According to DFT-r2SCAN, Ca3Pd4Ge4 (Immm) (at 300 K) has a 50% thermal conductivity accumulation frequency of 40 1/cm and a 90% thermal conductivity accumulation frequency of 98 1/cm.

At the Stillinger-Weber (force field) level, Cd3Zn3S2Se4 (P3m1) (+1.6% [1-100] uniaxial strain) shows a lowest optical-branch frequency at the BZ center (negative for an imaginary mode) of 36.11 1/cm.

At the DFT (LDA) level, ordered W0.5Mo0.5Si (P4mm) shows an electronic density of states near the Fermi level (within about 0.2 eV) of 0.330 states/eV per atom and a Fermi-surface average of vF of 4.231 10⁵ m/s.

At the DFT-r2SCAN level, LaCo9Si4 (I4/mcm) shows a G of 78 GPa and an E of 207 GPa.

At the r2SCAN+rVV10 level, Rb2S (Pnma) (remark: without LO-TO splitting) shows a highest phonon wavenumber at q = 0 (without LO–TO splitting) of 200 1/cm.

At the DFT-r2SCAN level, Sc5Ni2Au (I4/mcm) shows a N_3d(EF) of Sc in states/(eV·Sc atom) of 1.03, a N_3d(EF) of Ni in states/(eV·Ni atom) of 0.30 and a N_5d(EF) of Au in states/(eV·Au atom) of 0.079.

According to r2SCAN with HSE06 band edges, Ba on Rb's site in RbIn5S8 (C2/m) (in the growth that favours it most) has a formation energy with the Fermi level at midgap of -0.02 eV.

At the HSE06+D3 level, HRhS2 (Pmn21) (biaxial ε∥ = +1%, (010) plane) shows an average volume per atom of 15.9 Å3/atom.